Simulation summary

According to r2SCAN+rVV10 with HSE06 band edges, P-3m1 TiS2(0001) on P-4m2 AlInP2(100) [zincblende (110)] has a ΔE_v (TiS2 relative to AlInP2) of 1.05 eV and a ΔE_c (TiS2 relative to AlInP2) of -0.52 eV.

According to r2SCAN+rVV10, Al2SiTe (P-3m1) has a ΔH_f of -0.2 eV atom⁻¹.

According to HSE06, vanadium substituting for Ga in cubic ordered In0.75Ga0.25P (P-43m) has a (−/0) defect level above the top of the valence band of 1.49 eV and a (−/0) defect level below the bottom of the conduction band of 0.08 eV.

At the SOGGA11 level, SrV2PdS8 (P-3) shows a CBM effective mass of 0.73 m_e.